formula & symmetry & case & theory & remark & result \\
\hline
Ag$_{2}$Sc$_{2}$TiS$_{6}$ & P-31m & - & r²SCAN & - & electron–LO-phonon coupling constant α$_{e}$ 0.982; electron polaron stabilization energy 36 meV; m*$_{pol}$ (electron) 0.83 m_e; Frohlich coupling strength for holes 0.731; polaronic binding energy of a hole 26 meV; hole-polaron mass m$_{pol}$ 0.49 m_e \\
Cu$_{3}$ZnTe$_{4}$ & P-43m & - & r²SCAN & - & interband ε$_{2}$ at 0.5 eV 97; interband ε$_{2}$ at 0.75 eV 33; interband ε$_{2}$ at 1 eV 9.7; interband ε$_{2}$ at 1.25 eV 5.1; interband ε$_{2}$ at 1.5 eV 2.6; interband ε$_{2}$ at 2 eV 1.2 \\
MgNb2O6 & P42/mnm & - & derived from HSE06, and from the study of self-trapping (r²SCAN, with the carrier's self-interaction removed), with any spin-orbit correction & - & calculated band gap (including any spin-orbit correction) minus the self-trapped electron level depth 2.18 eV \\
Ca3AsN & Pnma & O on As's site, in the growth that favours it most & r²SCAN with HSE06 band edges & - & formation energy at the VBM for charge state +1 1.05 eV; formation energy at the VBM for charge state 0 2.17 eV; formation energy at the VBM for charge state -1 3.68 eV \\
SnSi7C8 & F-43m & - & PBEsol & - & volume per atom 11.0 Å^3/atom \\
Hf$_{3}$VC$_{4}$ & Pm-3m & - & HSEsol & - & mean density of states in a window of roughly ±0.2 eV centred on E$_{F}$ 0.183 states/eV per atom \\
NaErS$_{2}$ & R-3m & hydrogen at an interstitial site, in the growth limit that most favours this defect & r²SCAN with HSE06 band edges & - & formation energy at the VBM for charge state +1 0.14 eV; formation energy at the VBM for charge state -1 4.31 eV \\
Mg$_{6}$Sn$_{2}$Ge & Immm & temp. 300 K & r²SCAN & - & phonon frequency at 50% of cumulative κ$_{lat}$ (grain size 100 nm) 72 1/cm; phonon frequency at 90% of cumulative κ$_{lat}$ (grain size 100 nm) 205 1/cm \\
CaMgO$_{2}$ & Pnma & - & r²SCAN & - & shear elastic modulus 77.3 GPa; E 193 GPa; negative ratio of transverse to axial strain 0.25; crystal density 3.40 g/cc; B 127 GPa; A^U 0.49 \\
PuOsB$_{2}$ & Pnma & - & r²SCAN & metallic, and in good metals electrons carry most of the heat & K/μ 1.62; longitudinal sound velocity v$_{L}$ 5.14 km s⁻¹; S-wave velocity V$_{S}$ 2.99 km s⁻¹; average sound velocity 3.32 km s⁻¹; T$_{D}$ 425 K; theoretical minimum κ$_{L}$ 1.1 W/(m K) \\
Ti$_{8}$C$_{2}$N & C2/m & - & r²SCAN & - & plasma frequency ω$_{p}$ 2.46 eV; root-mean-square Fermi velocity 2.23 ×10⁵ m/s; product of resistivity and mean free path 19.4 ×10⁻¹⁶ Ω m²; smallest principal plasma frequency 2.28 eV; largest principal value of ω$_{p}$ 2.69 eV; resistivity–mean free path product along the best axis 16.3 ×10⁻¹⁶ Ω m² \\
YScSb & I4/mmm & - & N12 & - & formation energy from the elements -0.88 eV per atom \\
Cu$_{10}$Mn$_{2}$Fe$_{3}$Sn$_{5}$S$_{20}$ & I222 & - & HSE06 & - & calculated band gap 1.49 eV \\
Ru$_{4}$Rh$_{3}$Pt$_{2}$ & C2/m & - & r²SCAN & - & Bader partial charge averaged over Ru sites 0.22 e; Bader partial charge averaged over Rh sites -0.04 e; Bader partial charge averaged over Pt sites -0.38 e \\
Sr$_{2}$Pb$_{2}$Cu$_{3}$CmO$_{8}$ & P2/m & - & r²SCAN & - & net magnetisation 0.00 μB per formula unit \\
In7N2P4As & R3m & -1.5% uniaxial strain along [11-20] & HSE06 & - & calculated band gap 0.26 eV \\
Ag$_{5}$CuF$_{8}$ & I-4 & - & r²SCAN & - & vibrational free energy at 50 K 32 meV/atom; vibrational free energy at 100 K 27 meV/atom; vibrational free energy at 298 K -28 meV/atom; vibrational free energy at 600 K -170 meV/atom; vibrational free energy at 1000 K -418 meV/atom \\
Pt$_{2}$NbGa & P6$_{3}$/mmc & - & r²SCAN & - & DOS at E$_{F}$ with SOC 0.56 per eV per atom \\
YPSe & Cm & bromine replacing phosphorus (site 1 of 2), 1 out of 10 & r²SCAN & - & cell length a 5.524 angstrom; b-axis lattice constant 17.17 angstrom; unit-cell parameter c 3.913 angstrom; mean dopant–neighbour distance over the 2 closest atoms 3.043 angstrom; per-atom volume change ΔV/V$_{0}$ 3.204 % \\
GeSb$_{2}$Te$_{4}$ & R3m & (10-17) surface plane & r²SCAN+rVV10 & may be polar & γ$_{surf}$ 0.40 J/m² \\
SrAgAlF$_{6}$ & P-31c & free holes & r²SCAN + spin-orbit coupling & The holes are so heavy that they may hop rather than move in bands, which the calculation assumes & thermoelectric power at 900 K and a carrier density of 1e+18 cm⁻³ 890 μV/K; thermoelectric power at 900 K and a carrier density of 1e+19 cm⁻³ 692 μV/K; thermoelectric power at 900 K and a carrier density of 1e+20 cm⁻³ 493 μV/K; thermoelectric power at 900 K and a carrier density of 1e+21 cm⁻³ 293 μV/K \\
Y$_{2}$Cu$_{7}$Zn$_{3}$ & P2/m & - & r²SCAN & - & principal EFG component V$_{zz}$ at the Y site 5.12 ×10²¹ V/m²; EFG asymmetry (Y) 0.19 \\
KY$_{2}$CuS$_{4}$ & Cmcm & - & r²SCAN & - & one-dimensional rms displacement of K atoms at 0 K 0.063 angstrom; one-dimensional rms displacement of Y atoms at 0 K 0.040 angstrom; one-dimensional rms displacement of Cu atoms at 0 K 0.050 angstrom; one-dimensional rms displacement of S atoms at 0 K 0.052 angstrom \\
Ti$_{8}$Al$_{4}$CN$_{3}$ & P-3m1 & - & optB86b-vdW & - & mean density of states in a window of roughly ±0.4 eV centred on E$_{F}$ 0.446 states/eV per atom \\
CsCu$_{3}$O$_{2}$ & P-3m1 & - & r²SCAN & - & magnetic moment per atom 0.00 μB per atom \\
non-crystalline Ge$_{21}$Sb$_{12}$Te$_{67}$ & - & - & r²SCAN with HSE06's shift & a learned potential made the glass & refractive index (1550 nm) 4.724 \\
CsLiB$_{2}$Br$_{8}$ & R-3 & - & r²SCAN+rVV10 shifted to the HSE06 gap & - & RI (long-wavelength limit) 1.83; optical dielectric constant 3.34; refractive index at a wavelength of 589 nm 1.86; Δn (long-wavelength limit) 0.009; birefringence at 589 nm 0.009; Abbe number V$_{d}$ 39 \\
CuSc$_{8}$Al$_{7}$F$_{48}$ & P-1 & - & r²SCAN & the magnetic order is undecided & magnetic moment per atom 0.03 μB per atom \\
Bi3SnO7 & C2221 & - & r²SCAN & - & energy above hull (E$_{hull}$) 67 meV/atom; atomization energy per atom 4.07 eV per atom; crystal density 8.85 g/cc; E$_{form}$ (SOC) -1.210 eV per atom \\
CsNaYCl$_{5}$ & C2/c & - & r²SCAN + spin-orbit coupling & - & spin splitting ΔE$_{VB}$ 0.00 meV; valence-band spin-splitting coefficient α 0.00 eV Å; spin-splitting energy ΔE (CB) 0.00 meV; conduction band spin splitting parameter α$_{c}$ 0.00 eV Å \\
La$_{3}$Ru$_{2}$Sn$_{3}$ & Cmcm & - & r²SCAN & - & formation energy from the elements -0.59 eV per atom \\
SiO$_{2}$ & Cc & - & r²SCAN & - & elastic modulus c$_{11}$ 62.2 GPa; elastic modulus c$_{12}$ 8.7 GPa; elastic modulus c$_{13}$ 17.8 GPa; elastic modulus c$_{22}$ 64.0 GPa; elastic modulus c$_{23}$ -15.3 GPa; elastic modulus c$_{33}$ 63.7 GPa \\